{"formula": "tetragonal CuNi4O5", "sg": "I4/m", "xc": "r²SCAN+U", "net magnetic moment μ [μB/atom]": 0.00}
{"formula": "Zn2SnGeP4", "sg": "I-4", "case": "holes", "xc": "HSE06+SOC", "maximum PF/τ at 300 K with a Seebeck coefficient of at least 100 μV/K in magnitude [×10¹⁰ W/(m K² s)]": 14}
{"formula": "orthorhombic BaCa2Pd", "sg": "Cmcm", "xc": "r²SCAN", "volume-normalised absorption cross-section of a small spherical particle in water over 400–700 nm [μm²/μm³]": 43, "volume-normalised absorption cross-section of a small spherical particle in water over 700–1350 nm [μm²/μm³]": 7.0}
{"formula": "alpha-quartz SiO2", "sg": "P3221", "case": "Al on Si's site next to Mg on Si's site", "xc": "r²SCAN", "remark": "the host may rearrange around Al_Si–Mg_Si(+1); the host may rearrange around Al_Si–Mg_Si(0)", "(+1/0) CTL above the VBM [eV]": 0.32}
{"formula": "rhombohedral K2SrNb6Cl18", "sg": "R-3", "xc": "r²SCAN", "electron effective mass m* [mₑ]": 22.00}
{"formula": "monoclinic Y6Te3SeS2", "sg": "C2/m", "xc": "r²SCAN+rVV10", "reflection dip wavelength λ_dip [nm]": 400, "dip reflectivity R_dip [%]": 20}
{"formula": "trigonal HgCuBrI", "sg": "P3m1", "xc": "r²SCAN", "E_form [eV atom⁻¹]": -0.23}
{"formula": "orthorhombic Sr3Ga2N4", "sg": "Pnna", "case": "n-type carriers", "xc": "HSE06+SOC", "peak τ-scaled power factor σS²/τ at 300 K [×10¹⁰ W/(m K² s)]": 2.1, "peak τ-scaled power factor σS²/τ at 600 K [×10¹⁰ W/(m K² s)]": 5.9, "peak τ-scaled power factor σS²/τ at 900 K [×10¹⁰ W/(m K² s)]": 10}